Computed values

Ti2FeCoSb2 (I-42d), (110) surface, 4.1 Å film by PBEsol+DMFT → linear specific heat coefficient γ 42.192 mJ/(mol K²)
MgCoCu2B (P4/mmm) by PBEsol+DMFT → linear specific heat coefficient γ 17.870 mJ/(mol K²)
Co$_{7}$Al (Fm-3m, No. 225), -0.75% uniaxial strain along [001] by PBEsol+DMFT → linear specific heat coefficient γ 82.80 mJ/(mol K²)
Ti$_{4}$CoNi$_{3}$ (Fmm2, No. 42), on the lattice of Mn4CoNi3 by PBEsol+DMFT → linear specific heat coefficient γ 20.336 mJ/(mol K²)
Ta2NbIr (Fm-3m) by PBEsol+DMFT → linear specific heat coefficient γ 3.956 mJ/(mol K²)
NbIr (Pnma, No. 62) by PBEsol+DMFT → linear specific heat coefficient γ 3.132 mJ/(mol K²)
Co$_{5}$Al$_{4}$Ge (P4/mmm, No. 123) by PBEsol+DMFT → linear specific heat coefficient γ 25.14 mJ/(mol K²)
epsilon-dititanium nitride (Ti2N) by PBEsol+DMFT → linear specific heat coefficient γ 4.413 mJ/(mol K²)
ScNiSi (P-62m), on the lattice of ScNiAl by PBEsol+DMFT → linear specific heat coefficient γ 2.883 mJ/(mol K²)
Nb$_{5}$Mn (P4/mmm, No. 123) by PBEsol+DMFT → linear specific heat coefficient γ 15.102 mJ/(mol K²)
CuWS4 (P2/c) by PBEsol+DMFT → linear specific heat coefficient γ 8.628 mJ/(mol K²)
Co$_{5}$Ni$_{4}$ (I4/mmm, No. 139), +0.75% shear strain between [001] and [110] by PBEsol+DMFT → linear specific heat coefficient γ 193.86 mJ/(mol K²)
La2NiN2 (I4/mmm) by PBEsol+DMFT → linear specific heat coefficient γ 1.260 mJ/(mol K²)
Ti4S5Se2Te (P3m1), on the lattice of Mo4S5Se2Te by PBEsol+DMFT → linear specific heat coefficient γ 30.61 mJ/(mol K²)
Cr$_{3}$S$_{4}$ (R-3, No. 148), at 8 GPa by PBEsol+DMFT → linear specific heat coefficient γ 12.922 mJ/(mol K²)
Cu$_{2}$CdO$_{4}$ (Fd-3m, No. 227) by PBEsol+DMFT (remark: doubtful: the run may have ended in a false, metastable or unconverged electronic or spin state) → linear specific heat coefficient γ 47.481 mJ/(mol K²)
CsFeSb (P4/nmm, No. 129), at 8 GPa by PBEsol+DMFT → linear specific heat coefficient γ 12.918 mJ/(mol K²)
ZrCoSi (Pnma, No. 62), -3% biaxial strain in the (100) plane by PBEsol+DMFT → linear specific heat coefficient γ 6.105 mJ/(mol K²)
TaReMoP$_{3}$ (Cm, No. 8) by PBEsol+DMFT → linear specific heat coefficient γ 6.162 mJ/(mol K²)
GdNiGa$_{4}$Ge$_{2}$ (R-3m, No. 166) by PBEsol+DMFT → linear specific heat coefficient γ 4.160 mJ/(mol K²)
ZrTiFe$_{2}$ (110) (P4/mmm, No. 123), 4.3 Å film by PBEsol+DMFT → linear specific heat coefficient γ 39.284 mJ/(mol K²)
CrMn$_{2}$Co (Fm-3m, No. 225), +0.8% biaxial strain in the (110) plane by PBEsol+DMFT → linear specific heat coefficient γ 97.60 mJ/(mol K²)
Mo$_{2}$NiPt (Pmm2, No. 25), at 2 GPa by PBEsol+DMFT → linear specific heat coefficient γ 9.456 mJ/(mol K²)
HfTiLi2 (P4mm) by PBEsol+DMFT → linear specific heat coefficient γ 7.256 mJ/(mol K²)
VHfSe$_{3}$Te (Pm, No. 6) by PBEsol+DMFT → linear specific heat coefficient γ 34.158 mJ/(mol K²)
Pt$_{7}$Pd (Fm-3m, No. 225), +1.5% biaxial strain in the (001) plane by PBEsol+DMFT → linear specific heat coefficient γ 35.760 mJ/(mol K²)
Ta$_{2}$Fe$_{3}$Co (P6$_{3}$/mmc, No. 194) by PBEsol+DMFT → linear specific heat coefficient γ 31.974 mJ/(mol K²)
CoIn2 (Fm-3m) by PBEsol+DMFT → linear specific heat coefficient γ 9.369 mJ/(mol K²)
MoPt$_{3}$ (Pm-3m, No. 221), +0.75% biaxial strain in the (001) plane by PBEsol+DMFT → linear specific heat coefficient γ 22.668 mJ/(mol K²)
NbMoIr$_{2}$Co$_{4}$ (Amm2, No. 38) by PBEsol+DMFT → linear specific heat coefficient γ 24.720 mJ/(mol K²)
full-Heusler VRu$_{2}$Si, at 7.5 GPa by PBEsol+DMFT (remark: not the ground state) → linear specific heat coefficient γ 13.780 mJ/(mol K²)
NbCo$_{4}$Ag (F-43m, No. 216) by PBEsol+DMFT → linear specific heat coefficient γ 45.342 mJ/(mol K²)